First-principles data

* Sr3WO6 (P21/c), F on O's site, site 4e at 0.27 0.74 0.44, in the growth that favours it most: r2SCAN with HSE06 band edges (remark: further charges may be stable) formation energy E_f of the defect with charge +1 for a Fermi level at the top of the valence band -2.88 eV, formation energy E_f of the defect with charge 0 for a Fermi level at the top of the valence band 0.86 eV